Al2Ga3InMn6 (space group Cm) by SevenNet-l3i5 (machine-learned potential) -> unit-cell volume (Z = 2) 335.3 Å³
AsGa (space group Cmc2_1) by optPBE-vdW -> volume of the unit cell 192.5 Å³, number of formula units Z 4, volume per atom 24.06 Å³
Ag2F5OP (space group Imm2) by DFT-r2SCAN -> volume of the unit cell 283.3 Å³, number of formula units Z 2, volume per atom 15.74 Å³
As2LiNi2 (space group I4/mmm) by DFT (LDA) -> unit cell volume (Z = 2) 147.6 Å³, volume per atom 14.76 Å³
AlGaSb2 (space group R3m) by DFT-r2SCAN -> unit cell volume (hexagonal axes) 349.9 Å³, number of formula units Z 3
Au2SnTe3 (space group Cmc2_1) by vdW-DF-cx (remark: doubtful: the cells may differ in a second way, such as a distortion that only some of them made, so their differences needn't come from the stated change) -> unit cell volume (Z = 4) 797.6 Å³
Sc2ZrFe (space group Imm2) by DFT-r2SCAN -> unit-cell volume 159.7 Å³, number of atoms in the cell 8
C6HI2N3O6 (space group C2) by rVV10 -> unit cell volume 535.0 Å³, number of formula units Z 2, volume per atom 14.86 Å³
GePtSiTi2 (space group Immm) by PET-OMat-S (machine-learned potential) -> volume of the unit cell (40 atoms) 618.5 Å³
La3NiPd3 (space group Imm2) by DFT-r2SCAN -> volume of the conventional unit cell 330.4 Å³, number of atoms in the cell 14
AgGa4InS4Se4 (space group P-42m) by PET-OMAD-S (machine-learned potential) -> unit cell volume 325.9 Å³, number of atoms in the cell 14
Ta4CrC4 (space group I4/m) by PET-OMat-S (machine-learned potential) -> conventional cell volume (Z = 2) 212.8 Å³